Bi1 Cr2 Fe1 O8 (space group P-3m1)
functional: PBE+U
remark: another spin order may be lower
magnetic moment: 5.00 μB per formula unit

Li8 Mg1 Ni1 (space group P4mm)
functional: r²SCAN
remark: the magnetic order is undecided
total spin moment: 0.13 μB per formula unit